{"formula": "Li1 S7 Si1 Sm3", "sg": "#173", "xc": "HSE", "remark": "4f moments left out", "magnetic moment per atom [μB per atom]": 0.0}
{"formula": "Al1 B1 Cu2 S4", "sg": "#82", "xc": "r2SCAN+rVV10", "atomic volume [A^3/atom]": 16}
{"formula": "Al2 Ca1 S2 Se2", "sg": "#66", "case": "for T = 600 K", "xc": "r²SCAN", "50% thermal conductivity accumulation frequency [cm⁻¹]": 60, "90% thermal conductivity accumulation frequency [cm⁻¹]": 389}
{"formula": "TiNiSb", "sg": "F-43m", "case": "(111) surface", "xc": "r²SCAN", "surface energy per unit area [J/m²]": 1.2}
{"formula": "Ag1 Ca2 Te4 Y1", "sg": "#10", "xc": "r2SCAN+rVV10", "pressure coefficient of the band gap dE_g/dP [meV/GPa]": -58.0, "theoretical slope of Eg versus the natural logarithm of volume [eV]": 2.79, "theoretical direct band gap deformation potential ∂Eg,dir/∂ln V [eV]": 1.94, "K [GPa]": 48.2}
{"formula": "Be1 Cd1 Hg3 S5", "sg": "#1", "xc": "HSE", "theoretical VBM–CBM gap [eV]": 1.5}
{"formula": "C15H10BrClO2S", "sg": "#2", "xc": "HSE", "theoretical VBM–CBM gap [eV]": 4.3}
{"formula": "GaGeTe (0001) [R-3m] covered by InSe (0001) [R3m]", "xc": "r2SCAN+rVV10", "ideal work of separation [J/m²]": 0.26, "minimum interfacial distance [Å]": 4.00, "interface dipole Δ [eV]": 0.13}